Calculated properties

Compound, Space group, System, Functional, Remark, Result
cesium chromium plutonium oxide Cs₂CrPu₃O₁₂, C2/m, -, r2SCAN+U, -, principal EFG component V_zz at the Cs site -1.21 ×10²¹ V/m²; cesium electric field gradient (EFG) asymmetry parameter 0.63; abs(C_Q) for Cs 0.100 MHz; highest zero-field quadrupole resonance frequency of the Cs nuclei 0.021 MHz; principal EFG component V_zz at the Cr site 2.28 ×10²¹ V/m²; chromium electric field gradient (EFG) asymmetry parameter 0.28
cadmium indium sulfide CdIn₂S₄, Imma, (101) slab, r2SCAN, perhaps lowered by a distortion, surface energy 0.42 J/m2
alpha-K₃NiO₂, -, -, r2SCAN, -, G-modulus 13.4 GPa; Young's modulus (Y) 34.4 GPa; Poisson's ratio (μ) 0.29; density ρ 2.77 g/cm³; B 25.1 GPa; universal anisotropy factor A_U 1.0
YNi₃Cu₂ intermetallic, P6/mmm, -, r2SCAN, -, L* (CIELAB colour) 82; CIELAB red-green coordinate a* 3; b* 7; CIELAB chroma C* 7
Sr₂Si₃O₈, P2₁/c, -, HSE06, -, heat of formation -3.06 eV/atom
HfTaCo₂ intermetallic, Fm3̄m, "double counting: fixed, bands: r2scan, kelvin: 600", r2SCAN+DMFT at 600 K with a fixed double counting, -, "minimum of the magnetic-ion character at the VBM and at the CBM (DMFT, 0 if gapless or if the gap is set by a wide band) 0.00 %"
C₁₀H₆F₆N₂O₂, P1̄, under an applied pressure of 2 GPa, HSE06+D3(BJ), -, theoretical band gap 4.01 eV
zirconium silver antimonide ZrAgSb, Pnma, -, PET-OMat-S (machine-learned potential), without LO-TO splitting, highest optical phonon frequency at Γ 182 1/cm
MgRh₃Ga₂ intermetallic, P3̄m1, -, r2SCAN, -, resistivity–mean free path product along the worst axis 25.7 ×10⁻¹⁶ Ω m²
Zr₈Ni intermetallic, I4/mmm, -, MACE-MPA-0 (machine-learned potential), without LO-TO splitting, highest optical phonon frequency at Γ 155 1/cm
La₂AgZn₃In₄ intermetallic, P4̄m2, -, r2SCAN, -, real part ε_1 of the complex permittivity for 633 nm light -3.7; dielectric loss factor ε″ at 633 nm wavelength 22
magnesium zinc selenide MgZnSe₂, P4̄m2, Mg vacancy, r2SCAN+rVV10 with HSE06 band edges, further charges may be stable, FWHM at room temperature of the luminescence from electron capture by a centre of charge -1 0.38 eV
lanthanum magnesium molybdenum oxide La₂MgMoO₆, P2₁/c, -, r2SCAN+U, -, distance to the convex hull 0.0 meV per atom; density ρ 6.44 g/cm³
2H-MoTe₂, -, "W replacing Mo, under the most favorable growth conditions for the defect", r2SCAN+rVV10 with HSE06 band edges, further charges may be stable, defect formation energy of the 0 charge state for E_F at the valence band edge 0.09 eV
Ca₂Ni₂Sn intermetallic, C2/c, -, r2SCAN, -, principal EFG component V_zz at the Ca site 2.62 ×10²¹ V/m²; calcium electric field gradient (EFG) asymmetry parameter 0.76; abs(C_Q) for Ca 2.58 MHz; highest zero-field quadrupole resonance frequency of the Ca nuclei 0.519 MHz; principal EFG component V_zz at the Ni site 1.20 ×10²¹ V/m²; nickel electric field gradient (EFG) asymmetry parameter 0.27
Ag2HgSiSeS3, Cm, -, G₀W₀@r2SCAN (with r2SCAN's spin-orbit coupling added), -, theoretical lowest direct energy gap at the G0W0 level including spin–orbit interaction 1.58 eV; smallest vertical gap minus band gap by single-shot GW including spin-orbit effects 0.17 eV